1. GaAl5P5As (Cm), at 3 GPa: DFT (r2SCAN) (remark: without LO-TO splitting) top optical phonon 465 cm-1
2. tetragonal Cs4In4PoTe3 (I4mm, no. 107): PET-MAD-S 1.6 (machine-learned potential) (remark: without LO-TO splitting) top optical phonon 94 cm-1
3. monoclinic CdMg4O6Zn (C2/m, no. 12): SevenNet-0+D3(BJ) (machine-learned potential) (remark: without LO-TO splitting) top optical phonon 619 cm-1
4. rhombohedral As2PbS4 (R-3m, no. 166): r2SCAN+rVV10 (remark: without LO-TO splitting) top optical phonon 307 cm-1
5. monoclinic KLaO3Pd (C2/m, no. 12): DFT (r2SCAN) (remark: without LO-TO splitting) top optical phonon 607 cm-1
6. tetragonal HfIn3Y2 (P4/mmm, no. 123): DFT (PBEsol) (remark: without LO-TO splitting) top optical phonon 165 cm-1
7. rhombohedral As2CaGa2 (R-3m, no. 166): DFT (r2SCAN) (remark: without LO-TO splitting) top optical phonon 281 cm-1
8. Ag2ZnCoF6 (P21/c): r2SCAN+U (remark: without LO-TO splitting) top optical phonon 505 cm-1
9. tetragonal BaLiN (P42/mmc, no. 131): PET-OMat-S (machine-learned potential) (remark: without LO-TO splitting) top optical phonon 493 cm-1
10. Cu(C4H4N2)(SCN) (P21): r2SCAN+rVV10 (remark: without LO-TO splitting) top optical phonon 3210 cm-1
11. CsTl2TaSe4 (I-42m): DFT (PBEsol) (remark: without LO-TO splitting) top optical phonon 274 cm-1
12. rhombohedral BaSSrTe (R3m, no. 160): r2SCAN+rVV10 (remark: without LO-TO splitting) top optical phonon 185 cm-1